First-principles data

[HSEsol] Ag4Cu4Al8Te15Se [No. 1]: magnetic moment per formula unit = 0.00 μB
[r2SCAN meta-GGA] MnFe3 [No. 123]: net moment = 0.00 μB per formula unit